DFT results

formula	symmetry	case	functional	remark	result
LaRu2Ge2	I4/mmm	-	DFT (r2SCAN)	-	isochoric heat capacity (50 K) 35.5 J/(mol K); isochoric heat capacity (100 K) 77.5 J/(mol K); isochoric heat capacity (200 K) 108.5 J/(mol K); isochoric heat capacity (298 K) 117.0 J/(mol K); isochoric heat capacity (600 K) 122.5 J/(mol K); isochoric heat capacity (1000 K) 124.0 J/(mol K)
Ru1 Sb1 Ti1	Pnma, no. 62	-	DFT (r2SCAN)	-	energy above hull 179 meV/atom; cohesive energy 4.96 eV/atom; states at Fermi level 0.66 per eV per atom; unenhanced Sommerfeld coefficient 4.65 mJ/(mol K²); density 8.45 g/cm³; formation energy with spin-orbit coupling -0.446 eV/atom
beta-VO(PO₄)	Pnma, no. 62	-	DFT (r2SCAN)	-	isochoric heat capacity (50 K) 14.7 J/(mol K); isochoric heat capacity (100 K) 41.3 J/(mol K); isochoric heat capacity (200 K) 84.7 J/(mol K); isochoric heat capacity (298 K) 111.3 J/(mol K); isochoric heat capacity (600 K) 149.8 J/(mol K); isochoric heat capacity (1000 K) 164.5 J/(mol K)
Fe1 Ni1 P1	P6̄2m, no. 189	-	DFT (r2SCAN)	-	energy above hull 12 meV/atom; cohesive energy 4.66 eV/atom; states at Fermi level 0.42 per eV per atom; unenhanced Sommerfeld coefficient 3.00 mJ/(mol K²); density 7.16 g/cm³
Ir2 Nb1	I4₁/amd, no. 141	(001) surface, slab thickness = 6.0 Å	PBEsol+DMFT	-	electronic heat capacity coefficient γ 7.725 mJ/(mol K²)
Ge5 Pt4	Pmn2₁, no. 31	-	PET-MAD, harmonic, at constant volume, on a structure that the potential relaxed and DFT didn't	-	harmonic heat capacity at 298 K by a learned potential 215.1 J/(mol K)
Sr2GaNbO6	I4/m	-	PET-OMAD-S (machine-learned potential)	doubtful: the cell is unstable against strain in DFT	mean linear thermal expansion coefficient at 300 K 10.54 10⁻⁶/K; mean Grüneisen parameter at 300 K 1.868; heat capacity at constant pressure at 300 K 206.3 J/(mol K); entropy at 298.15 K 225.7 J/(mol K)
O3 Sb1 Sm3	C2/m, no. 12	-	DFT (r2SCAN)	-	isochoric heat capacity (50 K) 47.6 J/(mol K); isochoric heat capacity (100 K) 91.7 J/(mol K); isochoric heat capacity (200 K) 135.1 J/(mol K); isochoric heat capacity (298 K) 153.3 J/(mol K); isochoric heat capacity (600 K) 168.7 J/(mol K); isochoric heat capacity (1000 K) 172.2 J/(mol K)